Computed values

At the r2SCAN meta-GGA level, cubic perovskite CsCdF3 (Pm-3m, #221) shows a ρ of 5.60 g/cm³, an energy relative to competing phases of -16 meV/atom and a cohesive energy per atom of 3.61 eV atom⁻¹. Experiment gives it a density of 5.639 g/cm³ (perovskite (cubic), 298 K, X-ray).
According to DFT (PBEsol), beta-cristobalite SiO2 (I-42d, #122) (remark: doubtful) has an average lattice thermal conductivity at 300 K of 11.19 W/m·K, a phonon thermal conductivity κph in the plane normal to c at 300 K of 11.65 W/m·K, a c-axis phonon thermal conductivity κph at T = 300 K of 10.28 W/m·K and a mean phonon thermal conductivity κph at 300 K, excluding phonon-isotope scattering of 11.21 W/m·K. When SiO2 (amorphous, fused quartz glass) is measured, the thermal conductivity is 1.4 W/(m K). When SiO2 (quartz, P3121) is measured, the thermal conductivity is 0.104 W/(cm K) (single crystal, along c, 300 K, recommended values, high purity). When SiO2 (α-quartz, P3121) is measured, the thermal conductivity is 0.0621 W/(cm K), or 6.21 W/(m K) (single crystal, in the basal plane, 300 K).